At the DFT-LDA level, BiSbTe₂I₂ (Pm, monoclinic) (remark: doubtful: it includes the strain energy of another functional's geometry) shows an energy of mixing from BiTeI and SbTeI in the P3m1 structure of 0.630 meV/atom.